First-principles data

Formula & Space group & System & Theory & Remark & Result \\
\hline
Cu2O & Pn-3m & Na on Cu's site next to Zn on Cu's site & DFT-HSE06 & shallow levels aren't counted & most positive stable net charge 1 e; q$_{min}$ (most negative stable charge) -1 e \\
tungstenite (tungsten disulfide) & P6$_{3}$/mmc & N-Nb pair (N$_{\mathrm{S}}$–Nb$_{\mathrm{W}}$) & DFT-HSE06 & shallow levels aren't counted & most positive stable net charge 0 e; q$_{min}$ (most negative stable charge) -2 e \\
silicon & - & Bi-F pair (Bi$_{\mathrm{Si}}$–F$_{\mathrm{i}}$) & DFT-HSE06 & shallow levels aren't counted & most positive stable net charge 2 e; q$_{min}$ (most negative stable charge) 0 e \\
baddeleyite-type hafnium oxide & - & Mg-Sr pair (Mg$_{\mathrm{Hf}}$–Sr$_{\mathrm{Hf}}$) & DFT-HSE06 & the host may rearrange around Mg_Hf–Sr_Hf(+1); a lower state of Mg_Hf–Sr_Hf(+1) may be missing; shallow levels aren't counted & most positive stable net charge 1 e \\
monoclinic zirconia & - & Ca-Y pair (Ca$_{\mathrm{Zr}}$–Y$_{\mathrm{Zr}}$) & DFT-HSE06 & the host may rearrange around Ca_Zr–Y_Zr(0); shallow levels aren't counted & most positive stable net charge 0 e \\
gallium arsenide & - & As-Ga pair (As$_{\mathrm{Ga}}$–Ga$_{\mathrm{As}}$) & DFT-HSE06 & shallow levels aren't counted & most positive stable net charge 1 e; q$_{min}$ (most negative stable charge) -2 e \\
cubic indium oxide & - & Mg-Si pair (Mg$_{\mathrm{In}}$–Si$_{\mathrm{In}}$) & DFT-HSE06 & the host may rearrange around Mg_In–Si_In(+2); shallow levels aren't counted & most positive stable net charge 2 e \\
β-Ga2O3 & C2/m & Al on Ga's site next to Fe on Ga's site & DFT-HSE06 & shallow levels aren't counted & most positive stable net charge 1 e; q$_{min}$ (most negative stable charge) -1 e \\
cubic Y2O3 & Ia-3 & Ca on Y's site next to N on O's site & DFT-HSE06 & the host may rearrange around Ca_Y–N_O(+5); Ca_Y–N_O(+5) may not be converged; shallow levels aren't counted & most positive stable net charge 5 e \\
hexagonal lanthanum oxide & P-3m1 & Al-H pair (Al$_{\mathrm{La}}$–H$_{\mathrm{i}}$) & DFT-HSE06 & shallow levels aren't counted & most positive stable net charge 1 e; q$_{min}$ (most negative stable charge) -1 e \\
aluminum arsenide & - & C-O pair (C$_{\mathrm{As}}$–O$_{\mathrm{As}}$) & DFT-HSE06 & shallow levels aren't counted & most positive stable net charge 0 e; q$_{min}$ (most negative stable charge) -2 e \\